DFT results

- Nb5N6(0001)/LaRu2(111) interface: r2SCAN+rVV10 work of separation 4.13 J/m², shortest distance across 2.33 Å, contact potential 0.592 eV
- MgAu(111)/RuTe2(111) interface, coincidence cell 3: r2SCAN+rVV10 (remark: this method failed a lab check: work of separation) work of separation 1.76 J/m²
- TiRu(100)/CoPt(001) interface, coincidence cell 2: r2SCAN+rVV10 work of separation 5.28 J/m², shortest distance across 2.53 Å, contact potential -0.994 eV
- Au(111)/ScTaO4(010) interface: r2SCAN+rVV10 (remark: this method failed a lab check: work of separation) work of separation 0.661 J/m²
- P21/m NbSe3(10-1) on Pm-3m HoHg(110): r2SCAN+rVV10 work of separation 1.74 J/m², shortest distance across 2.81 Å, contact potential 0.967 eV
- SrMg2N2(10-11)/PtS(101) interface: r2SCAN+rVV10 work of separation 1.24 J/m², shortest distance across 2.36 Å, interface dipole -2.57 eV
- AlP(100)/CuSbS2(001) interface: r2SCAN+rVV10 work of separation 1.91 J/m², shortest distance across 2.13 Å, interface dipole 1.32 eV
- C49-structured HfSi2(101) with a Sn(100) overlayer: r2SCAN+rVV10 work of separation 1.60 J/m², work of adhesion (at most twice the metal's surface energy) 1.19 J/m², contact angle 0 degrees, spacing 2.08 Å
- tetragonal MoO2(101)/CuAl2(110) interface: r2SCAN+rVV10 work of separation 2.33 J/m², shortest distance across 1.79 Å
- HfSe3(001)/ScAuSn(110) interface: r2SCAN+rVV10 work of separation 1.17 J/m², shortest distance across 2.68 Å
- CaMoO4(112)/Ag3AsS4(010) interface: r2SCAN+rVV10 work of separation 0.486 J/m², shortest distance across 2.53 Å, interface dipole -0.103 eV
- Pnma Ni2Si(100) on Cmcm Nb2B3(010): r2SCAN+rVV10 work of separation 4.86 J/m², shortest distance across 2.16 Å, contact potential 0.40 eV
- Mg(0001)/Ir(111) interface: r2SCAN+rVV10 work of separation 3.52 J/m², shortest distance across 2.54 Å, contact potential -1.77 eV
- Os(10-11)/TiSi(001) interface, coincidence cell 4: r2SCAN+rVV10 work of separation 5.04 J/m², shortest distance across 2.31 Å, contact potential 1.42 eV
- Ca3SiO(001)/HfSe3(001) interface: r2SCAN+rVV10 work of separation 1.38 J/m², shortest distance across 2.96 Å
- BeS(110)/TlBr(110) interface: r2SCAN+rVV10 work of separation 0.35 J/m², shortest distance across 2.24 Å, interface dipole 1.07 eV
- Cmc21 Si2N2O(110) on P42/mnm GeO2(100): r2SCAN+rVV10 work of separation 1.30 J/m², shortest distance across 1.70 Å, interface dipole 0.24 eV
- LuRh2(100)/TlF(100) interface: r2SCAN+rVV10 (remark: this method failed a lab check: work of separation) work of separation 1.42 J/m²
- rhombohedral Ga2O3(01-12)/GaPO4(10-10) interface, coincidence cell 2: r2SCAN+rVV10 work of separation 1.10 J/m², shortest distance across 1.82 Å, interface dipole -0.667 eV
- Al-terminated 211 MAX-structured Ta2AlC(0001) with an Ag(111) overlayer: r2SCAN+rVV10 work of separation 2.70 J/m², work of adhesion (at most twice the metal's surface energy) 2.48 J/m², contact angle 0 degrees, spacing 2.22 Å
- TiS3(10-1)/Ba3Nb2O8(01-12) interface: r2SCAN+rVV10 work of separation 0.46 J/m², shortest distance across 1.96 Å, interface dipole 0.64 eV
- TiAl3(101)/Zr2Si(211) interface: r2SCAN+rVV10 work of separation 3.31 J/m², shortest distance across 2.39 Å
- hexagonal NbN(10-10)/NiMnSb(100) interface: r2SCAN+rVV10 work of separation 2.60 J/m², shortest distance across 2.03 Å, contact potential 1.63 eV
- TiRu(110)/TaN(10-10) (P-6m2) interface: r2SCAN+rVV10 work of separation 3.66 J/m², shortest distance across 1.95 Å, contact potential -0.76 eV